Computed values

When NiC₂N₂SeS [Cm] is calculated with rev-vdW-DF2 (remark: another spin order may be lower), the total magnetic moment is 2.00 μB/formula unit.
When Sc₃Ga₂ [Immm] is calculated with r2SCAN, the total magnetic moment is 1.10 μB/formula unit.
We ran PBE on La2RuAlO6 [P4/mmm] (remark: doubtful; another spin order may be lower) and found that its total magnetic moment is 0.67 μB/formula unit.
When VP2 [C2/m] is calculated with r²SCAN+rVV10, the total magnetic moment is 0.00 μB/formula unit.
We ran r²SCAN+U on RaWF₆ [C2/m] and found that its total magnetic moment is 2.0 μB/formula unit.
When CaBeI4 [Cmcm] is calculated with r²SCAN+rVV10, the total magnetic moment is 0.00 μB/formula unit.
When Sc₇PbB₁₂Bi [P3m1] is calculated with r²SCAN+rVV10 (remark: the magnetic order is undecided), the total magnetic moment is 0.41 μB/formula unit.
When GeVBr₂Cl₂ [I2₁2₁2₁] is calculated with r²SCAN+U, the total magnetic moment is 0.00 μB/formula unit.